{"formula": "brownmillerite Sr₂In₂O₅", "xc": "r2SCANh", "calculated least direct gap [eV]": 2.21, "density [g/cm³]": 5.78, "energy above competing phases [meV/atom]": 45}
{"formula": "HfNbS₄", "sg": "#164", "case": "fixed HfNbSe₄ cell", "xc": "DFT-HSE06", "calculated band gap [eV]": 0.00}